First-principles data

crystal  space group  functional  interstitial electron count per f.u.
Ba-Sr-Ca-Cu compound BaSr2CaCu  P4/mmm  r²SCAN  0.21